## Ba4CoTaO8 (Cmmm, no. 65)
r2SCAN+U results
absolute value of the spin moment μS at the Co site (SOC included): 2.96 μ_B

## ScRuSb2 (P4/nmm, no. 129)
r2SCAN meta-GGA results
CIELAB lightness L*: 79
a* value: 1
CIELAB b*: 2
C* (CIELAB color): 2